Computed values

HSE06 hybrid DFT gives holes in NaDyS2 (R-3m) a S at carrier concentration 1e+18 cm⁻³ and T = 900 K of 768 μV K⁻¹, a S at carrier concentration 1e+19 cm⁻³ and T = 900 K of 570 μV K⁻¹, a S at carrier concentration 1e+20 cm⁻³ and T = 900 K of 373 μV K⁻¹ and a S at carrier concentration 1e+21 cm⁻³ and T = 900 K of 186 μV K⁻¹.
r2SCAN + spin-orbit coupling gives hole-type charge carriers in Cu2 Mo1 Se4 (I-42m, #121) (remark: The undoped crystal's own electrons and holes change the coefficient by 10 μV/K or more up to 10¹⁸ per cm³ at 900 K, and the second set's often at heavier doping and lower temperature too. Those values hang on the gap, and on giving electrons and holes the same relaxation time. r2SCAN usually makes a gap too narrow. HSE06 gives these bands a gap of 1.51 eV) a S at carrier concentration 1e+18 cm⁻³ and T = 900 K of 482 μV K⁻¹, a S at carrier concentration 1e+19 cm⁻³ and T = 900 K of 535 μV K⁻¹, a S at carrier concentration 1e+20 cm⁻³ and T = 900 K of 346 μV K⁻¹ and a S at carrier concentration 1e+21 cm⁻³ and T = 900 K of 164 μV K⁻¹.
r2SCAN + spin-orbit coupling predicts that electron carriers in α-B6O has a S at carrier concentration 1e+18 cm⁻³ and T = 900 K of -494 μV K⁻¹, a S at carrier concentration 1e+19 cm⁻³ and T = 900 K of -299 μV K⁻¹ and a S at carrier concentration 1e+20 cm⁻³ and T = 900 K of -125 μV K⁻¹.
r2SCAN + spin-orbit coupling predicts that hole-type charge carriers in Pt1 S2 (R-3m, #166) (remark: The undoped crystal's own electrons and holes change the coefficient by 10 μV/K or more up to 10¹⁸ per cm³ at 900 K, and the second set's often at heavier doping and lower temperature too. Those values hang on the gap, and on giving electrons and holes the same relaxation time. r2SCAN usually makes a gap too narrow. HSE06 gives these bands a gap of 1.77 eV) has a S at carrier concentration 1e+18 cm⁻³ and T = 900 K of 405 μV K⁻¹, a S at carrier concentration 1e+19 cm⁻³ and T = 900 K of 611 μV K⁻¹, a S at carrier concentration 1e+20 cm⁻³ and T = 900 K of 419 μV K⁻¹ and a S at carrier concentration 1e+21 cm⁻³ and T = 900 K of 220 μV K⁻¹.
HSE06 + spin-orbit coupling predicts that hole-type charge carriers in In1 Sb1 Se1 (Cm, #8) has a S at carrier concentration 1e+18 cm⁻³ and T = 900 K of 657 μV K⁻¹, a S at carrier concentration 1e+19 cm⁻³ and T = 900 K of 460 μV K⁻¹, a S at carrier concentration 1e+20 cm⁻³ and T = 900 K of 267 μV K⁻¹ and a S at carrier concentration 1e+21 cm⁻³ and T = 900 K of 108 μV K⁻¹.
HSE06 hybrid DFT predicts that electron carriers in Er1 O2 Rb1 (R-3m, #166) has a S at carrier concentration 1e+18 cm⁻³ and T = 900 K of -671 μV K⁻¹, a S at carrier concentration 1e+19 cm⁻³ and T = 900 K of -473 μV K⁻¹, a S at carrier concentration 1e+20 cm⁻³ and T = 900 K of -279 μV K⁻¹ and a S at carrier concentration 1e+21 cm⁻³ and T = 900 K of -114 μV K⁻¹.
r2SCAN + spin-orbit coupling gives holes in PtP2O6 (Pmna) (remark: The holes are so heavy that they may hop rather than move in bands, which the calculation assumes) a S at carrier concentration 1e+18 cm⁻³ and T = 900 K of 834 μV K⁻¹, a S at carrier concentration 1e+19 cm⁻³ and T = 900 K of 635 μV K⁻¹, a S at carrier concentration 1e+20 cm⁻³ and T = 900 K of 437 μV K⁻¹ and a S at carrier concentration 1e+21 cm⁻³ and T = 900 K of 237 μV K⁻¹.
HSE06 hybrid DFT predicts that electron carriers in M′-SmTaO4 has a S at carrier concentration 1e+18 cm⁻³ and T = 900 K of -751 μV K⁻¹, a S at carrier concentration 1e+19 cm⁻³ and T = 900 K of -552 μV K⁻¹, a S at carrier concentration 1e+20 cm⁻³ and T = 900 K of -355 μV K⁻¹ and a S at carrier concentration 1e+21 cm⁻³ and T = 900 K of -169 μV K⁻¹.
r2SCAN + spin-orbit coupling predicts that hole-type charge carriers in TlC3H2Se (P-1, #2) has a S at carrier concentration 1e+18 cm⁻³ and T = 900 K of 711 μV K⁻¹, a S at carrier concentration 1e+19 cm⁻³ and T = 900 K of 514 μV K⁻¹, a S at carrier concentration 1e+20 cm⁻³ and T = 900 K of 317 μV K⁻¹ and a S at carrier concentration 1e+21 cm⁻³ and T = 900 K of 129 μV K⁻¹.
HSE06 + spin-orbit coupling predicts that holes in KMo3Se3 (P63/m) has a S at carrier concentration 1e+18 cm⁻³ and T = 900 K of -4 μV K⁻¹, a S at carrier concentration 1e+19 cm⁻³ and T = 900 K of -4 μV K⁻¹ and a S at carrier concentration 1e+20 cm⁻³ and T = 900 K of -6 μV K⁻¹.
HSE06 + spin-orbit coupling predicts that hole-type charge carriers in Rh1 Si1 Ta1 (Pnma, #62) has a S at carrier concentration 1e+18 cm⁻³ and T = 900 K of 2 μV K⁻¹, a S at carrier concentration 1e+19 cm⁻³ and T = 900 K of 2 μV K⁻¹, a S at carrier concentration 1e+20 cm⁻³ and T = 900 K of 4 μV K⁻¹ and a S at carrier concentration 1e+21 cm⁻³ and T = 900 K of 12 μV K⁻¹.
HSE06 + spin-orbit coupling gives hole-type charge carriers in BaCl2·H2O (Pnma, #62) a S at carrier concentration 1e+18 cm⁻³ and T = 900 K of 774 μV K⁻¹, a S at carrier concentration 1e+19 cm⁻³ and T = 900 K of 575 μV K⁻¹, a S at carrier concentration 1e+20 cm⁻³ and T = 900 K of 378 μV K⁻¹ and a S at carrier concentration 1e+21 cm⁻³ and T = 900 K of 191 μV K⁻¹.